Calculated properties

Task: estimate the PET-OMat-S+D3(BJ) (machine-learned potential) result for a 2D form of 10H-PbI2 (#156) (1L).
Answer: cleavage energy 0.19 J/m²

Task: estimate the PBE+D3(BJ) result for a 2D form of In6Te3Se2S (#8) (1L).
Answer: cleavage energy 0.50 J/m²

Q: What does PBE+D3(BJ) give for a sheet of NbWS4 (Cm) (2 layers)?
A: The cleavage energy is 0.62 J/m².

Task: estimate the PBE+D3(BJ) result for a 2D form of Hf2S3Se (#8) (2 layers thick).
Answer: cleavage energy 0.41 J/m²

Task: estimate the r2SCAN+D3(BJ)-ATM result for a 2D form of BiSbS3 (#11) (1L).
Answer: cleavage energy 0.22 J/m²

Q: What does PBE+D3(BJ) give for a sheet of In2SeS (P3m1) (1 layer)?
A: The cleavage energy is 0.30 J/m².

Q: What does DFT-LDA give for a 2D form of VSeTe (#164) (3 layers thick) (remark: doubtful: it includes the strain energy of another functional's geometry)?
A: The cleavage energy is 0.26 J/m².

Q: What does DFT-LDA give for a 2D form of NbSSe (#186) (3 layers thick) (remark: doubtful: it includes the strain energy of another functional's geometry)?
A: The cleavage energy is 0.34 J/m².

Task: estimate the PET-OMat-S+D3(BJ) (machine-learned potential) result for a 2D form of HfSSe (#12) (2 layers thick).
Answer: cleavage energy 0.42 J/m²

Task: estimate the PET-OMAD-S+D3(BJ) (machine-learned potential) result for a sheet of Sb2SeTe2 (R3m) (3 layers).
Answer: cleavage energy 0.85 J/m²

Task: estimate the PBE+D3(BJ) result for a sheet of tetragonal FeTe (P4/nmm) (2 layers).
Answer: cleavage energy 0.62 J/m²

Q: What does PBE+D3(BJ) give for a 2D form of Sn2S3Se (#6) (2 layers thick)?
A: The cleavage energy is 0.33 J/m².

Task: estimate the PBE+D3(BJ) result for a 2D form of WMo2ReS8 (#6) (1L).
Answer: cleavage energy 0.56 J/m²

Q: What does DFT-LDA give for a 2D form of PbTl2GeTe2 (#160) (1L)?
A: The cleavage energy is 0.23 J/m².

Task: estimate the PBE+D3(BJ) result for a 2D form of Bi3Se4 (#166) (1L).
Answer: cleavage energy 0.39 J/m²

Q: What does DFT-LDA give for a 2D form of beta-InSe (#194) (1L)?
A: The cleavage energy is 0.16 J/m².

Task: estimate the PBE+D3(BJ) result for a 2D form of Sn2GeSSe5 (#8) (3 layers thick).
Answer: cleavage energy 0.40 J/m²

Q: What does rev-vdW-DF2 give for a 2D form of Ge2SbAlS5 (#156) (2 layers thick)?
A: The cleavage energy is 0.43 J/m².

Q: What does PBE+D3(BJ) give for a 2D form of BiSb3SeTe5 (#8) (1L)?
A: The cleavage energy is 0.45 J/m².

Task: estimate the DFT-LDA result for a sheet of Sb2STe2 (R3m) (2 layers) (remark: doubtful: it includes the strain energy of another functional's geometry).
Answer: cleavage energy 0.42 J/m²

Task: estimate the PBE+D3(BJ) result for a sheet of WReS2Te2 (Pm) (2 layers).
Answer: cleavage energy 0.57 J/m²

Task: estimate the PBE+D3(BJ) result for a 2D form of 3R-WS2 (5 layers thick).
Answer: cleavage energy 0.58 J/m²

Task: estimate the PBE+D3(BJ) result for a 2D form of 1T-SnSe2 (2 layers thick).
Answer: cleavage energy 0.37 J/m²

Task: estimate the PBE+D3(BJ) result for a 2D form of HfPt2S6 (#162) (2 layers thick).
Answer: cleavage energy 0.39 J/m²